HSE06 run on LaLuV₂O₈ (No. 119), (100)-plane biaxial strain: -1.6% finished: calculated min. direct gap = 4.558 eV
HSE06 run on Rb₂KScF₆(001) (No. 87), top layer KScF₄, then F, from the bulk band edges finished: surface ionization potential = 8.5 eV
r2SCAN+U run on Cu₃MgMn₄O₁₂ (No. 204) finished: slope of Eg versus pressure = 12.5 meV/GPa, calculated bandgap volume deformation potential αV = -2.81 eV, calculated change in the smallest direct energy gap per unit volumetric strain = -4.63 eV, normalized volume derivative of the magnetic moment, (V/M)(dM/dV) = 0.88, bulk modulus −V(∂P/∂V) = 225 GPa
r²SCAN run on Fe5Pd6Pt (Immm) finished: modulus of rigidity (G) = 68.7 GPa, E-modulus = 183 GPa, Poisson's ratio σ = 0.33, volumetric mass density = 11 g/cm³, bulk modulus −V(∂P/∂V) = 185 GPa, universal elastic anisotropy index = 1.0
r2SCAN+U+rVV10 run on Cu₃MgV₄O₁₄ (No. 1) finished: heat of formation = -2.0 eV per atom
r²SCAN run on Ag₆ZnGa₅ (No. 12) finished: n(Ag 4d) per atom summed over filled states = 9.8, barycentre of the filled part of the Ag 4d band referenced to the Fermi energy = -5.35 eV, n(Zn 3d) per atom summed over filled states = 10, barycentre of the filled part of the Zn 3d band referenced to the Fermi energy = -7.74 eV, n(Ga 4s) per atom summed over filled states = 1.3, barycentre of the filled part of the Ga 4s band referenced to the Fermi energy = -6.10 eV
r²SCAN run on Ag₂Ti₄O₉ (No. 12) finished: ωLO,max = 1001 cm⁻¹
r2SCAN with HSE06 band edges run on ScAg on an InAs(110) substrate (remark: this method failed its lab check) finished: n-type Schottky barrier = -0.51 eV, p-type Schottky barrier = 0.76 eV
r²SCAN run on ordered Sr₀.₂₅Ca₀.₇₅Sn₃ (No. 123) finished: elastic stiffness constant C11 = 78.9 GPa, elastic stiffness constant C12 = 33.5 GPa, elastic stiffness constant C13 = 33.2 GPa, elastic stiffness constant C33 = 78.3 GPa, elastic stiffness constant C44 = 28.8 GPa, elastic stiffness constant C66 = 29.4 GPa
r²SCAN run on YZrRu₂ (No. 123) finished: density of electronic states at εF = 0.38 per eV per atom
r²SCAN run on ScMnCu₄ (No. 216) finished: CIE L* = 79, color coordinate a* = 3, yellowness (b*) = 4, chroma (C*ab) = 5
r2SCAN + SOC run on Sr₄LaO(BO₃)₃ (No. 8), n-type conduction finished: Seebeck coefficient at 300 K and a carrier concentration of 1e+18 cm⁻³ = -427 μV K⁻¹, Seebeck coefficient at 300 K and a carrier concentration of 1e+19 cm⁻³ = -234 μV K⁻¹, Seebeck coefficient at 300 K and a carrier concentration of 1e+20 cm⁻³ = -82 μV K⁻¹, Seebeck coefficient at 300 K and a carrier concentration of 1e+21 cm⁻³ = -22 μV K⁻¹
r²SCAN run on Bi₂InO₆ (No. 150) finished: Bader volume averaged over Bi sites = 14.2 Å^3, Bader volume averaged over In sites = 11.5 Å^3, Bader volume averaged over O sites = 14.0 Å^3
r²SCAN run on Y₂Ir₃Ga (No. 166), substitutional Ge on the Ga site (GeGa), 1 out of 4 finished: substitutional energy = 0.0 eV
rev-vdW-DF2 run on C₂H₆Hg (No. 14), at 1.5 gigapascals finished: directionally averaged hole effective mass (harmonic mean) = 1.674 m0
HSE06 run on SnGe₂Te₆ (No. 15) finished: calculated min. direct gap = 0.921 eV
r²SCAN run on V₃Al (No. 123) finished: normalized volume derivative of the magnetic moment, (V/M)(dM/dV) = 2.29, bulk modulus −V(∂P/∂V) = 138 GPa
r²SCAN run on VPtB (Cmcm) finished: ε′(633 nm) = -1.2, imaginary permittivity ε″ at 633 nm = 27
r2SCAN+rVV10 run on ordered CaTe₀.₇₅S₀.₂₅ (No. 13) finished: energy spacing of the two uppermost valence bands = 0.01 eV
r2SCAN+rVV10 run on I4/mcm V₅Si₃(100)/I4/mmm Ca₄As₂O(001) (remark: this method failed a lab check: work of separation) finished: work of separation = 1.90 J m⁻²
r2SCAN+rVV10 run on Mn₂PS₆ (No. 162) finished: first-neighbor distance r(P–S) = 2.27 angstrom, first-neighbor distance r(Mn–S) = 2.32 angstrom
r²SCAN run on YNi₃P₂ (No. 12) finished: elastic stiffness constant C46 = 2.1 GPa
r²SCAN run on ZnGe₁₄Si₁₇ (No. 6) finished: plasma frequency = 1.56 eV, Fermi-surface rms average of vF = 3.92 ×10⁵ m/s, interconnect figure of merit ρλ = 86.6 ×10⁻¹⁶ Ω m², lowest plasma frequency ωp = 0.45 eV, largest intraband plasma frequency = 2.26 eV, best-axis ρλ = 45.9 ×10⁻¹⁶ Ω m²
r2SCAN+rVV10 run on In₄Se₅ (No. 5) finished: heat of formation = -0.7 eV per atom
r²SCAN run on AuAl (No. 62) finished: bulk modulus K = 116 GPa
r²SCAN run on La2PdGa3 (Fmmm) finished: density of electronic states at εF = 0.69 per eV per atom
r2SCAN shifted to the HSE06 gap run on GdYSe₂F₂ (No. 99) finished: n(E ⊥ c) at 589 nm = 2.83, index of refraction along c at a wavelength of 589 nm = 2.48
r2SCAN+rVV10 run on Hf₀.₇₇Si₀.₁₅Zr₀.₀₈OxNy glass (N/(N+O) = 0.42) (remark: a learned potential made the glass; this method failed its lab check; its conductivities tend to be low) finished: thermal conductivity (Allen-Feldman, 600 K) = 0.895 W/(m·K)
r2SCAN+rVV10, corrected for spin-orbit coupling run on Tl₂Hg₃S₄ (No. 15) finished: calculated Eg (direct) = 1.85 eV
r²SCAN run on NaBa₂LaF₈ (No. 119) finished: mh* (ab plane) = 6.4 m0, hole mass parallel to the c-axis = 35 m0
HSE06 run on NdBr₃ (No. 63), n-type conduction finished: Seebeck coefficient at 900 K and a carrier concentration of 1e+18 cm⁻³ = -641 μV K⁻¹, Seebeck coefficient at 900 K and a carrier concentration of 1e+19 cm⁻³ = -443 μV K⁻¹, Seebeck coefficient at 900 K and a carrier concentration of 1e+20 cm⁻³ = -250 μV K⁻¹, Seebeck coefficient at 900 K and a carrier concentration of 1e+21 cm⁻³ = -94 μV K⁻¹
r²SCAN run on BaAg₉Zn₃ (No. 12) finished: density of electronic states at εF = 0.34 per eV per atom